{"formula": "CoNiPt₆", "sg": "Fm3̄m", "xc": "DFT-r2SCAN", "largest local moment [Bohr magnetons]": 2.30, "saturation magnetisation μ_0M_s [T]": 0.50, "Fermi-level spin polarization magnitude [%]": 24, "min(E_non-FM) − EFM [meV per magnetic atom]": 34}
{"formula": "orthorhombic CaBr₂", "xc": "DFT-r2SCAN", "net magnetization [μB per atom]": 0.00}
{"formula": "rhombohedral CrCl₃", "case": "sheet, 1L nanosheet", "xc": "r2SCAN+rVV10", "cleaving energy [J m-2]": 0.21}
{"formula": "K₂FeVO₅", "sg": "C2", "xc": "r2SCAN+U", "largest local moment [Bohr magnetons]": 3.69, "saturation magnetisation μ_0M_s [T]": 0.00, "min(E_non-FM) − EFM [meV per magnetic atom]": -264}
{"formula": "monoclinic ScOF", "sg": "P21/c", "xc": "DFT-r2SCAN", "crystal density [g/cm^3]": 3.87, "formation energy ΔEcp relative to the most competing phases [meV atom⁻¹]": -42, "cohesive energy [eV per atom]": 6.66}
{"formula": "PaBr₄", "sg": "I4₁/amd", "case": "(101) slab, film thickness 5.9 Å", "xc": "DFT-PBEsol", "average nearest-neighbour interatomic distance [Å]": 2.780, "film thickness t from the outermost nuclear positions [Å]": 5.117, "min. internuclear distance [Å]": 2.654}
{"formula": "ZrFeP", "sg": "Pnma", "case": "treated as non-magnetic", "xc": "DFT-r2SCAN", "cell volume per atom [Å3/atom]": 13.8}
{"formula": "AcRu₄Sb₁₂", "sg": "Im3̄", "xc": "DFT-r2SCAN", "ΔEf [eV per atom]": -0.42}